formula	symmetry	system	method	result	expt.
Au2GaTe3	Cc	(010) surface, 6.6 Å film	r²SCAN	density of states within about 0.2 eV of the Fermi energy 0.466 states/eV per atom	-
GeAs₂Te₄	R3̄m	-	r²SCAN+rVV10	shear modulus G 28.1 GPa; Young's modulus 68.3 GPa; Poisson's ratio 0.22; mass density 6.32 g cm⁻³; bulk modulus −V(∂P/∂V) 36.8 GPa; universal elastic anisotropy index 1.7	density 6.26 g/cm³ (trigonal, X-ray density)
ZrNiSi₃	Cmmm	-	HISS+SOC	calculated bandgap 0.00 eV	-
C₂H₂F₃KO₄S	P2₁/c	-	r²SCAN+rVV10	electron effective mass 0.84 mₑ	-
AgMnV₂O₇	C2	-	r²SCAN+U and HSE06	maximum e_31,f of a clamped film 1.48 C m⁻²	-
corundum-type In₂S₃	-	external pressure of 4 GPa	HSE	calculated min. direct gap 2.073 eV	In2S3 (β, I41/amd) at ambient pressure: smallest direct gap 2.03 eV (300 K, optical)
Li₂Ti₂Te₃	P6₃/mmc	double counting: fixed, bands: r2scan, kelvin: 600	r²SCAN+DMFT at 600 K with a fixed double counting	magnetic-ion PDOS normalized to the total DOS at the poorer DMFT gap edge (0 when the gap is absent or determined by a wide band) 0.00 %	-
Zn₂Ga₈Sn	Cmmm	-	r²SCAN	width of the photon-energy range with hyperbolic dispersion 0.00 eV; average interband ε₂ between 800 and 2500 nm 85	-